Simulation summary

Br₂Cs₂I₄Pt (space group I4/mmm, #139) by DFT-HSE06 → theoretical direct gap Eg^dir 1.19 eV, theoretical Eg^SOC 1.01 eV, theoretical direct band gap with SOC 1.24 eV
B2NP (space group P-4m2), +1% uniaxial strain along [001] by r2SCAN+D4 → mean atomic volume 8.7 Å³/atom
AgMg₆Sn (space group P6̄m2, #187) by DFT-r2SCAN → smallest magnesium–magnesium separation d_min 3.02 Å, dNN(Mg–Ag) 3.06 Å, dNN(Mg–Sn) 3.10 Å
CuNiSi (space group P6₃/mmc, #194) by DFT-r2SCAN → Ni 3d PDOS at EF (states/eV/Ni atom) 0.24, Cu 3d PDOS at EF (states/eV/Cu atom) 0.075, Si 3p PDOS at EF (states/eV/Si atom) 0.23
BaN₈Si₆ (space group Imm2, #44) by DFT-HSE06 → clamped-ion dielectric permittivity ε(∞) 4.31, index of refraction 2.08, birefringence 0.047, reflectance R (hν < Eg) 0.122, electronic contribution to the polarizability 22.5 Å³ per formula unit
Br₄Cl₂In₂Np (space group C2/m, #12) by r2SCAN+rVV10 → electron density-of-states effective mass 8.8 m0, CB effective density of states at 300 K 6.5e+20 per cm³, energy separation to the next conduction band of the same spin 0.00 eV, absolute energy difference between the majority- and minority-spin conduction band edges 0.58 eV, effective mass of holes 2.1 m0, density of states effective mass of holes 1.9 m0
Al₄GaN₁₀Sc₄Y (space group C2, #5) by PET-MAD-S 1.6+D3(BJ) (machine-learned potential) → shear sound speed (polycrystalline) 5.676 km/s, Debye temperature from elastic constants 863.2 K
C₇H₇ClN₂S (space group P1̄, #2) by DFT-HSE06 → theoretical E_gap 4.40 eV
NiO₄PtZn (space group Imma, #74) by r2SCAN+U → theoretical direct gap Eg^dir 1.04 eV, theoretical Eg^SOC 1.11 eV
C17H19NO2S (space group Cc) by r2SCAN+rVV10 → dNN(H–N) 1.06 Å, dNN(C–H) 1.08 Å, dNN(C–O) 1.26 Å, smallest carbon–carbon separation d_min 1.34 Å, dNN(C–S) 1.73 Å
CuPt-ordered AsGa₂P (space group R3m, #160) by DFT-HSE06 → clamped-ion dielectric permittivity ε(∞) 9.75, index of refraction 3.12, birefringence 0.000, reflectance R (hν < Eg) 0.265, electronic contribution to the polarizability 15.3 Å³ per formula unit
BaCaGe₂Zn₂ (space group P3̄m1, #164) by DFT-PBEsol → enthalpy of formation -0.54 eV atom⁻¹
In₂SeTe₃Zn (space group P1, #1), iron atom occupying a zinc lattice site, at the allowed chemical potentials that minimize its formation energy by r2SCAN+rVV10 with HSE06 band edges (remark: further charges may be stable) → E_f(q = +1, EF = E_VBM) -0.02 eV, E_f(q = 0, EF = E_VBM) 0.28 eV, E_f(q = -1, EF = E_VBM) 1.66 eV, E_f(q = -2, EF = E_VBM) 4.07 eV
AuBaLaSe₂Te (space group Cmcm, #63), magnesium atom occupying a lanthanum lattice site, at the allowed chemical potentials that minimize its formation energy by r2SCAN+rVV10 with HSE06 band edges → E_f(q = +1, EF = E_VBM) 1.92 eV, E_f(q = 0, EF = E_VBM) 1.34 eV, E_f(q = -1, EF = E_VBM) 1.37 eV
Ni₃Ta₂ (space group P4/nmm, #129) by DFT-r2SCAN → elastic tensor component C11 308 GPa, elastic tensor component C12 217 GPa, elastic tensor component C13 164 GPa, elastic tensor component C33 384 GPa, elastic tensor component C44 97.5 GPa, elastic tensor component C66 139 GPa
Br₃PSr₃ (space group I4₁32, #214) by r2SCAN+rVV10 → 1D u_rms(Sr) at 0 K 0.045 Å, 1D u_rms(P) at 0 K 0.053 Å, 1D u_rms(Br) at 0 K 0.052 Å